DFT results

1. Cs2PtH6 [Fm-3m, cubic], mobile electrons: HSE06 with spin–orbit coupling Seebeck coefficient at 300 K (doping 1e+18 per cm³) -599 μV/K, Seebeck coefficient at 300 K (doping 1e+19 per cm³) -402 μV/K, Seebeck coefficient at 300 K (doping 1e+20 per cm³) -212 μV/K, Seebeck coefficient at 300 K (doping 1e+21 per cm³) -71 μV/K